First-principles data

- P4/nmm HfSiS(001) on I4/mcm CuAl2(110): r2SCAN+rVV10 separation work 0.641 J/m^2, minimum atom–atom distance between film and substrate 2.39 angstrom, V<sub>CPD</sub> 0.245 eV
- GaSe (0001) [P6<sub>3</sub>/mmc] with a trigonal Si<sub>3</sub>N<sub>4</sub> (10-10) overlayer: r2SCAN+rVV10 separation work 0.43 J/m^2, minimum atom–atom distance between film and substrate 2.59 angstrom, interface dipole 1.07 eV
- Pm-3m LaPb3(110) on I-43d Cu15Si4(110): r2SCAN+rVV10 separation work 2.16 J/m^2, minimum atom–atom distance between film and substrate 2.65 angstrom, V<sub>CPD</sub> -1.15 eV
- P-3m1 PtSe2(0001) on Im-3m Cr(111): r2SCAN+rVV10 separation work 1.81 J/m^2, minimum atom–atom distance between film and substrate 2.37 angstrom, V<sub>CPD</sub> 1.20 eV